Calculated properties

At the r2SCAN level, intermetallic Ba3ScZn4 in P4/mmm, No. 123 shows an E_f of -0.14 eV per atom.
According to r²SCAN with HSE06 band edges, Cl on O's site in Mg3ZnO4 in Cm (site 2a at 0.3 0 0.3, in the growth that favours it most) (remark: further charges may be stable) has a defect formation energy at the valence band maximum (q = +1) of -1.94 eV and a defect formation energy at the valence band maximum (q = 0) of 2.27 eV.
According to HSE06, substitutional Si on the Al site adjacent to an O vacancy (Si_Al–V_O) in α-Al2O3 (remark: Si_Al–v_O can rearrange into a lower defect) has a binding energy of the complex for Fermi energy at the valence band edge (positive = bound) of -0.81 eV, a binding energy of the complex for Fermi energy at mid-gap (positive = bound) of 0.25 eV and a binding energy of the complex for neutral defects (positive = bound) of 1.40 eV.
According to HLE17, W2MoS2Se2Te2 in P3m1 (-3% biaxial strain in the (0001) plane) has a R(589 nm) of 39.64 %, an optical constant n at 589 nm of 4.269, an extinction coefficient κ (λ = 589 nm) of 0.726, an optical constant n at 193 nm of 1.675 and an extinction coefficient κ (λ = 193 nm) of 2.130.
At the r²SCAN+D3(BJ) level, substitutional Sb on the Sn site (Sb_Sn) in Sn2Hf3S2Se8 in P-3m1, No. 164 (1 out of 6) shows a substitutional energy of 1.02 eV.
At the r²SCAN+rVV10 level, tetragonal ZrO2(101)/hexagonal GaN(10-10), coincidence cell 2 shows a separation work of 1.49 J m-2, a minimum atom–atom distance between film and substrate of 1.93 angstrom and an interface dipole of -0.285 eV.
At the HSE06 level, O1-NiO2 in P-3m1, No. 164 shows a calculated minimum direct band gap of 2.73 eV and a calculated band gap with SOC of 2.48 eV.
According to r²SCAN+rVV10, Rb2SiSe3 in C2/m, No. 12 has an E_above_hull of 0.0 meV per atom, a cohesive energy of 3.58 eV per atom and a volumetric mass density of 3.69 g/cm3.
At the HSE06 + SOC level, the Al0.3125Ga0.6875As0.875P0.125/Ga0.75Al0.25As heterojunction on a (110) GaAs substrate shows a conduction-band offset (second layer minus the first layer) of -0.098 eV, a valence-band offset (first layer minus the second layer) of -0.074 eV, a calculated energy gap of the first layer of 1.797 eV and a calculated energy gap of the second layer of 1.624 eV.
According to vdW-DF-cx, Pb5STe4 in R-3m, No. 166 (remark: doubtful: it includes the strain energy of another functional's geometry) has an E_f of -0.45 eV per atom.
At the r2SCAN level, Cs2ReF7 in C2/c shows a density-of-states mass of conduction electrons of 24 mₑ, an effective density of states in the conduction band at 300 K of 2.9e+21 per cm³, a ΔE to next CB (same spin) of 0.00 eV, a separation between Ec↑ and Ec↓ of 0.75 eV, a hole DOS effective mass of 20 mₑ and an effective density of states in the valence band at 300 K of 2.2e+21 per cm³.
According to r2SCAN, LiLaOS in P4/nmm has an electron effective mass of 0.74 mₑ.
At the r²SCAN+rVV10 shifted to the HSE06 gap level, C14H19N3 in P21, No. 4 shows a refractive index extrapolated to infinite wavelength of 1.69, an electronic contribution to the dielectric constant of 2.85, an optical constant n at 589 nm of 1.72, a long-wavelength birefringence of 0.089, a Δn at 589 nm of 0.097 and an Abbe number (νd) of 35.
According to HSE06@PBE, SiGe (010) in Cm, No. 8 (3.9 Å thick hydrogen-passivated film) has a calculated band gap of 2.80 eV. Experiment gives Si0.5Ge0.5 (alloy, amorphous) an optical gap of 1.43 eV (film, hydrogenated a-Si,Ge:H, about 50 at.% Ge, magnetron sputtered, Tauc plot).
At the PBEsol level, the (010) surface of Au2Cu in Pnma (8.0 Å film) (remark: doubtful: the k-mesh, or the interpolation on it, may be too coarse) shows a WF of 4.96 eV.
According to HSE06, substitutional N on the Te site (N_Te) in Na14Mg2Te9 (sodium magnesium telluride) in P-3, No. 147 (on the 6g position, fractional coordinates 0.05, 0.69, 0.66) has a trap level Et − Ev (2+/+) of 0.64 eV, a trap depth Ec − Et (2+/+) of 2.39 eV, a trap level Et − Ev (+/0) of 0.95 eV, a trap depth Ec − Et (+/0) of 2.08 eV, a trap level Et − Ev (0/-) of 1.66 eV and a trap depth Ec − Et (0/-) of 1.37 eV.
According to r2SCAN, ZrHfSi2O8 in I-4m2, No. 119 has a shear modulus μ of 110 GPa, a tensile modulus of 286 GPa, a Poisson coefficient of 0.29, a volumetric mass density of 5.78 g/cm3, a bulk modulus of elasticity of 229 GPa and an elastic anisotropy (universal index) of 1.0.
At the r2SCAN level, Ca3Mg2Cu2P4 (calcium magnesium copper phosphide) in P-3m1, No. 164 (at a temperature of 300 K) shows a κ_lat of 5.4 W/m·K, a κL (isotopically pure) of 5.5 W/m·K, a κ_lat (grain size 100 nm) of 3.9 W/m·K, a phonon thermal diffusivity Dph of 2.8 mm²/s, a CV of 1.91 MJ/(m³ K) and a heat-capacity-weighted phonon–phonon linewidth in per cent of frequency of 1.3.
At the r²SCAN + SOC level, HgAg2SiSe3S in Cm, No. 8 (remark: The undoped crystal's own electrons and holes change the coefficient by 10 μV/K or more up to 10¹⁸ per cm³ at 600 K and up to 10¹⁹ at 900 K, and the second set's often at heavier doping and lower temperature too. Those values, of which some even have their sign reversed, hang on the gap, and on giving electrons and holes the same relaxation time. r2SCAN usually makes a gap too narrow. HSE06 gives these bands a gap of 1.21 eV) shows a σ/τ at zero doping and T = 600 K of 0.0083 ×10¹⁸ per Ω m s and a σ/τ at zero doping and T = 900 K of 0.13 ×10¹⁸ per Ω m s.
At the r2SCAN level, intermetallic FeNi2Cu in P4/mmm, No. 123 shows a copper electric field gradient (Vzz) of 0.03 ×10²¹ V/m².
According to r²SCAN + SOC, holes in the valence band of Ga3AlSb4 (gallium aluminum antimonide) in P-43m, No. 215 (remark: The undoped crystal's own electrons and holes change the coefficient by 10 μV/K or more up to 10¹⁸ per cm³ at 600 K and up to 10¹⁹ at 900 K, and the second set's often at heavier doping and lower temperature too. Those values, of which some even have their sign reversed, hang on the gap, and on giving electrons and holes the same relaxation time. r2SCAN usually makes a gap too narrow. HSE06 gives these bands a gap of 0.83 eV) has a maximum PF/τ at 600 K with a Seebeck coefficient of at least 100 μV/K in magnitude of 14 ×10¹⁰ W/(m K² s) and a maximum PF/τ at 900 K with a Seebeck coefficient of at least 100 μV/K in magnitude of 32 ×10¹⁰ W/(m K² s).
At the r2SCAN level, Ca3CuGa3Si2 in P-62m shows an E_f of -0.46 eV per atom.
At the r²SCAN+rVV10 level, Ba2BiSbO6(01-12)/AgAlO2(10-10) shows a minimum atom–atom distance between film and substrate of 2.31 angstrom.
At the rVV10 level, a sheet of VPdTe4 in Cm (1 layer) shows a cleavage energy of 0.53 J m-2.